{"compound": "Ca₈Pd₂Au₃", "space_group": "#65", "method": "DFT (r2SCAN)", "main component Vzz of the EFG tensor at Pd [×10²¹ V/m²]": -2.19, "ηQ(Pd)": 0.04, "absolute value of eQV_zz/h at the palladium nucleus [MHz]": 35.0, "highest nuclear quadrupole resonance frequency of palladium [MHz]": 10.5}
{"compound": "C6H5NO5S", "space_group": "P-1", "method": "r2SCAN+rVV10 shifted to the HSE06 gap", "RI at 589 nm (44° from the c axis)": 1.56, "refractive index at 589 nm for light polarized at 46° to a": 1.83, "589 nm refractive index along an indicatrix axis inclined at 26° to b": 1.88}
{"compound": "Hf2Cu3Au", "space_group": "P4mm", "method": "DFT (r2SCAN)", "atomic volume [Å^3/atom]": 15.8}
{"compound": "ZrO₂ (zirconium(IV) oxide)", "space_group": "#29", "system": "interstitial magnesium atom, in the growth that favours it most", "method": "r2SCAN with HSE06 band edges", "remark": "further charges may be stable", "formation energy for EF in the middle of the band gap [eV]": 0.66}
{"compound": "Zn4Se3S", "space_group": "P-43m", "method": "DFT (r2SCAN)", "shear modulus G [GPa]": 31.3, "Young's modulus [GPa]": 81.4, "negative ratio of transverse to axial strain": 0.30, "ρ_calc [g/cc]": 5.02, "bulk modulus (K) [GPa]": 68.0, "universal anisotropy factor AU": 0.82}
{"compound": "Ca₂IrCuC", "space_group": "#123", "method": "HSEsol", "remark": "without LO-TO splitting", "highest phonon wavenumber at q = 0 (without LO–TO splitting) [cm-1]": 833}
{"compound": "PbInF₄", "space_group": "#2", "method": "hybrid DFT (HSE06)", "computed band gap [eV]": 3.72}
{"compound": "ordered Hg₀.₅Cd₀.₅S", "space_group": "#33", "system": "sulfur self-interstitial, in the growth that favours it most", "method": "r2SCAN+rVV10 with HSE06 band edges", "defect formation energy of the +4 charge state for EF at the valence band edge [eV]": 0.41, "defect formation energy of the +3 charge state for EF at the valence band edge [eV]": 0.45, "defect formation energy of the +2 charge state for EF at the valence band edge [eV]": 0.27, "defect formation energy of the +1 charge state for EF at the valence band edge [eV]": 0.69, "defect formation energy of the 0 charge state for EF at the valence band edge [eV]": 1.26, "defect formation energy of the -1 charge state for EF at the valence band edge [eV]": 3.57}
{"compound": "SrCuBeGaSe₄", "space_group": "#144", "method": "DFT (r2SCAN)", "ρ_calc [g/cc]": 4.93, "energy relative to competing phases [meV/atom]": 60, "cohesive energy per atom [eV per atom]": 3.86}
{"compound": "Mg₂Si₂As₃P", "space_group": "#5", "system": "at 600 K", "method": "DFT (r2SCAN)", "lattice contribution to the thermal conductivity along a within one grain of size 100 nm [W/(m K)]": 3.9, "κL along b in a single 100 nm grain [W/(m K)]": 4.1, "κL ∥ c (within one 100 nm grain) [W/(m K)]": 3.9}
{"compound": "Sn₂S₂SeTe", "space_group": "#6", "system": "two-dimensional crystal, 1 layer", "method": "rev-vdW-DF2", "energy of cleavage [J/m2]": 0.30}
{"compound": "V₃WS₆", "space_group": "#182", "method": "DFT (r2SCAN)", "atomic volume [Å^3/atom]": 16.2}